Computed values

According to r²SCAN, Ag4AuF (silver gold fluoride) in P4/mmm, no. 123 has an elastic constant C11 of 161 GPa, an elastic constant C12 of 68.0 GPa, an elastic constant C13 of 97.9 GPa, an elastic constant C33 of 146 GPa, an elastic constant C44 of 6.0 GPa and an elastic constant C66 of 8.7 GPa.